r²SCAN+rVV10 gives C8H12N6O4 [P21/c] a conduction-band effective mass 6° off the bc-plane normal of 1.7 m₀, an effective mass of electrons at an angle of 6° to the crystallographic c axis of 7.0 m₀ and an effective mass of electrons along the crystallographic b axis of 29 m₀. r²SCAN+rVV10 with HSE06 band edges predicts that a Bi antisite on the Sb site in Bi1 Sb7 Te12 [No. 12] (8j position, fractional coordinates 0.15, 0.38, 0.19, at the defect's most favourable allowed chemical potentials) has an E_form (EF at midgap) of 0.00 eV.